Computed values

CaFI/PtSe₂ bilayer was studied in HSE06 with r2SCAN's spin-orbit shift, where its calculated E_g(bottom layer) equals 1.74 eV and its calculated E_g(top layer) equals 5.25 eV.

Within r2SCAN meta-GGA, Fr₂AsIBr₄ (space group I4mm, no. 107) (keeping the Fr₂PIBr₄ lattice) is found to have a lowest zone-centre optic mode frequency (negative when imaginary) of 26.89 1/cm, an orientationally averaged electronic relative permittivity ε_r,∞ of 3.402, a long-wavelength refractive index n_∞ averaged over polarisation directions of 1.844 and a birefringence Δn (n_e − n_o) of -0.129.

Mg4Zn5 (space group I4/mmm) was studied in r2SCAN meta-GGA, where its plasma frequency equals 7.60 eV, its root-mean-square Fermi velocity equals 11.4 ×10⁵ m/s, its ρ_0λ product equals 10.2 ×10⁻¹⁶ Ω m², its minimum plasma energy ħω_p equals 7.31 eV, its largest principal value of ω_p equals 8.14 eV and its product of resistivity and electron mean free path along the most favourable axis equals 9.35 ×10⁻¹⁶ Ω m².

Within HSE06 hybrid DFT, a (010)-oriented C₈H₂₄F₆N₇NiP surface (space group P-1, no. 2) (2 H termination above H and C₃H, from the bulk band edges) is found to have a surface ionisation energy of 5.34 eV.

Electrons as charge carriers in AlGaMgS₄ (space group I-4, no. 82) was studied in HSE06 with spin–orbit coupling, where its Seebeck coefficient at 600 K and a carrier concentration of 1e+18 cm⁻³ equals -443 μV/K, its Seebeck coefficient at 600 K and a carrier concentration of 1e+19 cm⁻³ equals -252 μV/K, its Seebeck coefficient at 600 K and a carrier concentration of 1e+20 cm⁻³ equals -115 μV/K and its Seebeck coefficient at 600 K and a carrier concentration of 1e+21 cm⁻³ equals -91 μV/K.

Pt2ZrGe (space group Cmcm) was studied in r2SCAN meta-GGA, where its 400–700 nm absorption cross section per volume of a sphere in water in the small-particle limit equals 10 μm²/μm³ and its 700–1350 nm absorption cross section per volume of a sphere in water in the small-particle limit equals 4.4 μm²/μm³.

W₂CuSmO₈ (space group P-1, no. 2) was studied in r2SCAN shifted to the HSE06 gap, where its static index of refraction (electronic only) equals 2.22, its optical dielectric constant equals 4.92, its optical constant n at 589 nm equals 2.35, its long-wavelength birefringence equals 0.203, its optical anisotropy Δn (589 nm) equals 0.286 and its threshold energy for direct absorption of 1 per micrometer equals 2.72 eV.

Cu₃Ag₅F₁₂ (space group P-62m, no. 189) was studied in r2SCAN meta-GGA, where its calculated full band gap of the gapped spin channel equals 1.98 eV.

Within r2SCAN meta-GGA, indium metal (space group Fmmm, no. 69) is found to have a mean Bader basin volume V_Bader of In of 26.7 Å³.

The (11-20) surface of Zn2GeO4 (space group R-3) (ending in O over 2 O, from the bulk band edges) was studied in r2SCAN meta-GGA, where its surface electron affinity χ equals 5.40 eV.

Within r2SCAN meta-GGA, Ag diffusing interstitially in 3C-carborundum (1+ charge state) (remark: this method missed its lab check) is found to have a barrier to long-range migration in 3D of 1.06 eV.

Within DFT (PBEsol), Sr4Rh4PbSi3 (space group I4mm) is found to have a lowest zone-centre optic mode frequency (negative when imaginary) of 75.27 1/cm.

Within r2SCAN+rVV10, Bi₂Au₄Ba₃ (space group C2/m, no. 12) is found to have a shortest Au–Au bond length of 2.72 Å, an Au–Bi nearest-neighbor distance of 2.84 Å and a Ba–Au nearest-neighbor distance of 3.53 Å.

Within r2SCAN meta-GGA, Bi₄Rh₄Se₃S (space group R3, no. 146) is found to have an average volume per atom of 20.9 Å3/atom.

CrMo₅W₂ (space group P2/m, no. 10) was studied in r2SCAN meta-GGA, where its worst-axis ρ_0λ equals 13.5 ×10⁻¹⁶ Ω m² and its current spin polarisation P equals 0.0 %.

Nb₃Sc₂Si₃ (space group Cmcm, no. 63) (spin-orbit: if heavy) was studied in r2SCAN meta-GGA, where its r2SCAN electron-phonon resistivity at room temperature in the lowest-resistivity direction, including any SOC correction equals 53.70 μΩ-cm, its ρ_max/ρ_min over directions (r2SCAN, SOC-corrected where applicable) equals 3.43, its r2SCAN Ziman electron-phonon resistivity at 77 K, SOC-corrected where applicable equals 9.64 μΩ-cm, its (1/ρ)(dρ/dT) of the phonon-limited resistivity at room temperature in r2SCAN with any SOC correction equals 0.380 % per K, its Drude scattering time τ at room temperature equals 12.0 fs and its unscreened plasma frequency ω_p from the r²SCAN functional equals 2.32 eV.